Crystal  Symmetry  Method  Result
RbGeIO6  P312  r²SCAN  pressure derivative of the band gap 64.3 meV/GPa; computed derivative of the band gap with respect to ln V -3.21 eV; computed volume deformation potential of the minimum direct band gap -3.20 eV; bulk modulus 49.9 GPa
intermetallic Sc6Ni16Al7  Fm-3m  r²SCAN  cell volume per atom 13.6 Å³ per atom
Ta5C3P2  R-3m  SOGGA  cell volume per atom 12.6 Å³ per atom
Mo3CdCuNa3O12  Ia-3  r²SCAN  D_calc 4.44 g cm⁻³; decomposition energy ΔEd (compound minus competing phases) 43 meV atom⁻¹; cohesive energy of the solid 4.91 eV per atom
intermetallic Ti3Mo  Immm  PET-MAD-S 1.6 (machine-learned potential)  cell volume per atom 16.8 Å³ per atom
In3Se2S2  C2/m  r²SCAN  modulus of elasticity in shear 29.2 GPa; E 73.0 GPa; Poisson ratio 0.25; D_calc 5.60 g cm⁻³; bulk modulus 48.0 GPa; universal anisotropy index A^U 0.21
Fe3Al2Si4 (iron aluminum silicide)  Cmcm  r²SCAN  plasma energy 3.25 eV; Fermi velocity vF (rms) 5.53 ×10⁵ m/s; λ × ρ0 26.5 ×10⁻¹⁶ Ω m²; plasma frequency along the direction where it is lowest 1.04 eV; maximum plasma energy ħω_p 5.43 eV; resistivity × MFP along the best axis 9.65 ×10⁻¹⁶ Ω m²
Sr2CrTaO6 (strontium chromium tantalum oxide)  I4/m  r²SCAN+U  shortest Cr–O distance 1.98 Å; shortest Ta–O distance 1.98 Å; shortest Sr–O distance 2.64 Å